Calculations on V<sub>Te</sub> in MgCd<sub>3</sub>Te<sub>4</sub> in Amm2, #38 (2b site (0.5, 0, 0.62), under growth conditions most favorable to the defect) with r2SCAN+rVV10 with HSE06 band edges (remark: further charges may be stable) yield a formation energy (charge +2, Fermi level at VBM) of 0.00 eV and a formation energy (charge 0, Fermi level at VBM) of 1.83 eV. With r2SCAN with HSE06 band edges, we obtain for Mg vacancy in Li2Mg2(SO4)3 in Pbcn (in the growth that favours it most) a formation energy (charge +2, Fermi level at VBM) of 3.29 eV, a formation energy (charge -1, Fermi level at VBM) of 4.28 eV and a formation energy (charge -2, Fermi level at VBM) of 7.45 eV. With r2SCAN+rVV10 with HSE06 band edges, we obtain for Se on Mo's site in Mo2Se3S in P3m1 (site 1b at 1/3 2/3 0.49, in the growth that favours it most) a formation energy (charge 0, Fermi level at VBM) of 3.27 eV, a formation energy (charge -1, Fermi level at VBM) of 4.04 eV and a formation energy (charge -2, Fermi level at VBM) of 5.32 eV. With r2SCAN with HSE06 band edges, we obtain for O<sub>i</sub> in Ag<sub>6</sub>W<sub>3</sub>O<sub>8</sub>(TeO<sub>3</sub>)<sub>4</sub> in C2/c, #15 (in equilibrium with the host's decomposition products) a formation energy (charge -1, Fermi level at VBM) of 3.74 eV and a formation energy (charge -2, Fermi level at VBM) of 5.10 eV. Calculations on Al<sub>Si</sub> in Ca<sub>4</sub>SiN<sub>4</sub> in P2<sub>1</sub>/c, #14 (in the growth environment that most promotes this defect) with r2SCAN with HSE06 band edges (remark: further charges may be stable) yield a formation energy (charge +2, Fermi level at VBM) of 0.70 eV, a formation energy (charge +1, Fermi level at VBM) of 1.02 eV, a formation energy (charge 0, Fermi level at VBM) of 1.19 eV and a formation energy (charge -1, Fermi level at VBM) of 1.92 eV. Calculations on interstitial H in Cd2BeO3 in Cmc21 (in the growth that favours it most) with r2SCAN with HSE06 band edges yield a formation energy (charge +1, Fermi level at VBM) of -1.15 eV and a formation energy (charge 0, Fermi level at VBM) of 0.97 eV. With r2SCAN with HSE06 band edges, we obtain for C on O's site in Li2Pt(IO3)6 in P3 (site 3d at 0.53 0.39 0.32, in equilibrium with the phases into which the crystal would decompose) a formation energy (charge +2, Fermi level at VBM) of 3.41 eV, a formation energy (charge +1, Fermi level at VBM) of 5.17 eV, a formation energy (charge 0, Fermi level at VBM) of 6.61 eV, a formation energy (charge -1, Fermi level at VBM) of 9.53 eV and a formation energy (charge -2, Fermi level at VBM) of 12.74 eV. With r2SCAN with HSE06 band edges, we obtain for V<sub>Ge</sub> in chalcopyrite MgGeP<sub>2</sub> (in the growth environment that most promotes this defect) (remark: further charges may be stable) a formation energy (charge +3, Fermi level at VBM) of 1.51 eV, a formation energy (charge +2, Fermi level at VBM) of 1.03 eV, a formation energy (charge +1, Fermi level at VBM) of 1.50 eV, a formation energy (charge 0, Fermi level at VBM) of 2.11 eV, a formation energy (charge -1, Fermi level at VBM) of 4.14 eV and a formation energy (charge -2, Fermi level at VBM) of 5.85 eV.